First-principles data

[r2SCAN] K3SnTe3 [C2/m], (010) surface, another cut (remark: perhaps lowered by a distortion): surface energy = 0.32 J/m²
[r2SCAN] Ti-Nb-Cr compound TiNbCr [Imma] (remark: metallic, and in good metals electrons carry most of the heat): bulk over shear modulus = 2.67, longitudinal sound speed = 5.22 km/s, transverse sound speed = 2.61 km/s, mean sound speed = 2.93 km/s, Debye temperature = 343 K, minimum lattice thermal conductivity = 0.90 W/(m K)